Simulation summary

[r2SCAN+U] vanadium(II) fluoride (P4_2/mnm): rms atomic displacement of vanadium per Cartesian direction at 298 K = 0.078 Å, rms atomic displacement of fluorine per Cartesian direction at 298 K = 0.108 Å
[r2SCAN+U] Na4NiO6Te (P-1): Ni local moment = 1.70 Bohr magnetons
[r2SCAN shifted to the HSE06 gap] F6Ge3O9Yb4 (Cmcm): n(0) = 1.66, optical dielectric constant = 2.76, n(589 nm) = 1.67, Δn (long-wavelength limit) = 0.041, birefringence (λ = 589 nm) = 0.044, Abbe number = 70
[r2SCAN meta-GGA] Sr2Pd3GaSn4 (P-4m2): Sn 5s electron count per atom (filled states) = 1.4, occupied Sn 5s band center relative to the Fermi level = -7.53 eV, Sn 5p electron count per atom (filled states) = 2.9, occupied Sn 5p band center relative to the Fermi level = -2.82 eV
[r2SCAN meta-GGA] N3OSn4Ti8 (P-3m1): unscreened intraband plasma energy = 4.68 eV, lowest bare plasma energy over all polarisations = 2.65 eV, energy of the lowest plasmon mode = 15.50 eV, plasmonic figure of merit −ε′/ε″ at 633 nm = 0.03, solar absorptivity of the opaque material = 40 %, visible light transmittance of a 10 nm film = 24 %
[vdW-DF2] Cu2WCl6 (R3) (remark: doubtful: a missing or small moment may come from starting with too little spin, or none): calculated band gap = 0.0 eV
[r2SCAN meta-GGA] Bi2Cu2ZrO4S2 (I4/mmm): mean atoms-in-molecules (AIM) basin volume for Bi = 17.8 Å³, mean atoms-in-molecules (AIM) basin volume for Cu = 11.8 Å³, mean atoms-in-molecules (AIM) basin volume for Zr = 10.2 Å³, mean atoms-in-molecules (AIM) basin volume for O = 12.1 Å³, mean atoms-in-molecules (AIM) basin volume for S = 21.1 Å³
[r2SCAN+U] GaNp3O12Tl2 (P-1): volume = 17 Å^3/atom
[r2SCAN meta-GGA] Zr2Ag3In3 (Pmmm): CIE L* = 72, a* coordinate in CIELAB color space = 0.00, b* = 0.00, C* = 1
[r2SCAN meta-GGA] CuSc5Se4 (I4/m): electric field gradient (EFG) Vzz at copper nuclei = -4.56 ×10²¹ V/m², EFG asymmetry (Cu) = 0.00, size of the Cu NMR quadrupolar coupling CQ = 24.3 MHz, max. NQR freq. (Cu) = 12.1 MHz, electric field gradient (EFG) Vzz at selenium nuclei = -2.59 ×10²¹ V/m², EFG asymmetry (Se) = 0.96
[r2SCAN+U] B2CeO6Sc (R-3): size of the B NMR quadrupolar coupling CQ = 2.67 MHz, max. NQR freq. (B) = 1.34 MHz, electric field gradient (EFG) Vzz at oxygen nuclei = -5.32 ×10²¹ V/m², EFG asymmetry (O) = 0.91, size of the O NMR quadrupolar coupling CQ = 3.29 MHz, max. NQR freq. (O) = 0.884 MHz
[r2SCAN meta-GGA] Mg6RhBi2 (P-62m): Rh 4d electron count per atom (filled states) = 9.1, occupied Rh 4d band center relative to the Fermi level = -1.97 eV, Bi 6s electron count per atom (filled states) = 1.9, occupied Bi 6s band center relative to the Fermi level = -11.14 eV, Bi 6p electron count per atom (filled states) = 4.7, occupied Bi 6p band center relative to the Fermi level = -2.62 eV
[r2SCAN+rVV10] HgSnBrCl (Pm): formation energy per atom = -0.7 eV/atom
[r2SCAN+U] AsCrO6Pb (P312): magnetic moment = 0.0 μB per atom
[r2SCAN meta-GGA] Ba3LiO6Pt (R-3c): μ0M = 0.068 T, spin polarization of the density of states at the Fermi level = -98 %
[HSE06 hybrid DFT] CeCl4In (C2/c): max abs(m) in Ce atomic spheres = 0.98 Bohr magnetons
[r2SCAN+U] MnTiO3 (Cmcm): size of the Ti NMR quadrupolar coupling CQ = 9.29 MHz, max. NQR freq. (Ti) = 1.93 MHz
[r2SCAN meta-GGA] Fe3Ni (Pmmm): formation energy per atom = 0.0 eV/atom
[r2SCAN+rVV10] Br2Cl3Np (Imm2): abs(m_spin) on Np (SOC) = 2.05 Bohr magnetons
[r2SCAN meta-GGA] AgPdY (Cmcm): volume-normalized absorption cross section of a small nanosphere in water (400–700 nm) = 27 μm²/μm³, volume-normalized absorption cross section of a small nanosphere in water (700–1350 nm) = 5.5 μm²/μm³
[r2SCAN meta-GGA] Au2Ge2MgSr (P-3m1): density of states at the Fermi level = 0.35 per eV per atom
[HSE06 hybrid DFT] AsCaNaO4 (Pnma): optical dielectric constant = 2.57, refraction index = 1.60, refractive index anisotropy (Δn) = 0.015, reflectance in the transparent region below the gap = 0.054, αel = 8.17 Å³ per formula unit
[r2SCAN meta-GGA] AuSc5Zn4 (P4/mmm): scandium 3d density of states at the Fermi energy per eV per scandium atom = 1.08, gold 5d density of states at the Fermi energy per eV per gold atom = 0.076, zinc 3d density of states at the Fermi energy per eV per zinc atom = 0.020
[HSE06 hybrid DFT] HfTi2VO8 (C222), +0.8% biaxial strain in the (100) plane: calculated band gap = 2.5 eV